DFT results

NiSiSe in Pca21 by r2SCAN, of the electrons alone, at long wavelengths -> refractive index n 4.904, birefringence 0.017